DFT results

We ran DFT-r2SCAN on Lu2PdO4 (space group Cmce) and found that its cell volume V is 354.2 Å³, its number of atoms in the cell is 28 and its volume per atom is 12.65 Å³.